First-principles data

Compound; Space group; Case; Method; Remark; Result; lab value
cubic Zn2Ti3O8; -; Ti(Zn); r2SCAN with HSE06 band edges; further charges may be stable; PL FWHM (300 K, hole capture, initial charge +1) 0.60 eV; -
monoclinic Sc2Co2RhSn2; Cm, No. 8; -; LDA; doubtful: it includes the strain energy of another functional's geometry; mixing energy relative to Sc2Rh3Sn2 and Sc2Co3Sn2 in the R3m structure 7.109 meV per atom; -
cubic Cs2NbBr6; Fm-3m, No. 225; -; r2SCAN+rVV10; -; "DOS effective mass md* of the conduction band 3.1 m_0; NC (300 K) 1.4e+20 cm⁻³; E(next same-spin CB) − E(lowest CB) 0.00 eV; separation between Ec↑ and Ec↓ 0.47 eV; effective mass of holes 6.1 m_0; valence band DOS mass 8.2 m_0"; -
trigonal La2Cu4GaAl; P-3m1, No. 164; -; r²SCAN; -; "avg. Bader vol. (La) 24.5 Å^3; avg. Bader vol. (Cu) 18.8 Å^3; avg. Bader vol. (Ga) 19.9 Å^3; avg. Bader vol. (Al) 13.5 Å^3"; -
hexagonal Sr2Zn2Sb2O; P63/mmc, No. 194; T/K = 300; r²SCAN; -; "frequency ω at which the normalized cumulative κL of 100 nm grains reaches 50% 65 cm⁻¹; frequency ω at which the normalized cumulative κL of 100 nm grains reaches 90% 123 cm⁻¹"; -
tetragonal ZrSiSe; P4/nmm, No. 129; (001) face, Se-terminated, with Zr beneath; r²SCAN; -; work function Φ 4.85 eV; -
orthorhombic CeCrN2; Pnma, No. 62; (103) face; PBEsol; -; work function Φ 3.30 eV; -
monoclinic Sb2AsS2; C2/m, No. 12; -; r2SCAN+rVV10; -; "E above hull 0.0 meV per atom; cohesive energy (E_coh) 3.19 eV/atom; density ρ 5.18 g/cm^3; heat of formation with spin-orbit effects included -0.217 eV/atom"; density 5.21 g/cm³ (pääkkönenite, calculated from X-ray cell)
monoclinic ordered RbBr0.2Cl0.8; C2/m, No. 12; -; r2SCAN+rVV10 shifted to the HSE06 gap; -; "direct absorption onset at α = 1 μm⁻¹ 5.99 eV; calculated absorption onset relative to the band gap 0.14 eV; direct absorption onset at α = 10 μm⁻¹ 6.92 eV; direct-transition absorption coefficient α(589 nm) 0.00 per μm; ideal solar cell efficiency for a 0.5 μm thick absorber with direct absorption only 0.0 %"; -
rhombohedral CsKLiBi; R3m, No. 160; -; r2SCAN+rVV10 shifted to the HSE06 gap; -; "refractive index n (λ → ∞) 2.86; ion-clamped dielectric constant 8.16; n at 589 nm 3.19; long-wavelength Δn 0.128; optical birefringence at 589 nm 0.591; direct absorption onset at α = 1 μm⁻¹ 0.53 eV"; -
C14H11LiO4; P-1; -; r2SCAN+rVV10; -; "elastic tensor component C45 0.3 GPa; elastic tensor component C46 1.1 GPa; elastic tensor component C56 -0.9 GPa"; -
monoclinic InTeCl; P21/c, No. 14; -; r2SCAN+rVV10 shifted to the HSE06 gap; -; "calculated absorption onset relative to the band gap 0.11 eV; direct absorption onset at α = 10 μm⁻¹ 3.07 eV; direct-transition absorption coefficient α(589 nm) 0.00 per μm; ideal solar cell efficiency for a 0.5 μm thick absorber with direct absorption only 9.5 %"; -
rhombohedral La2ZnNiO6; R-3, No. 148; -; r2SCAN+U; -; "Pugh's ratio B/G 2.83; longitudinal elastic wave velocity (vl) 5.99 km s⁻¹; transverse sound velocity 2.93 km s⁻¹; mean sound velocity vm 3.29 km s⁻¹; T_Debye 434 K; amorphous limit of the lattice thermal conductivity 1.3 W/m-K"; -
rhombohedral Ba3Sc4O9; R-3, No. 148; (01-12) face, terminated by half a layer of BaO, with O beneath, from the bulk band edges; HSE06; -; surface ionization potential (IP) 5.02 eV; -
melilite-type Ba2CuGe2O7; -; -; r2SCAN+U; -; "density ρ 5.03 g/cm^3; signed distance to the hull of all other phases (positive above) 19 meV per atom"; -
monoclinic AgBiO3; C2/m, No. 12; -; r²SCAN; -; "solar absorptivity of the opaque material 79 %; daylight transmission at 10 nm thickness 65 %; width of the photon-energy range with hyperbolic dispersion 0.00 eV; mean interband ε″ (800–2500 nm) 3.9"; -